| compound | symmetry | theory | average volume of hafnium atoms by Bader partitioning [Å3] | average volume of chromium atoms by Bader partitioning [Å3] | average volume of phosphorus atoms by Bader partitioning [Å3] |
|---|---|---|---|---|---|
| Cr5 Hf1 P3 | P21/m | r2SCAN | 13.6 | 10.7 | 17.6 |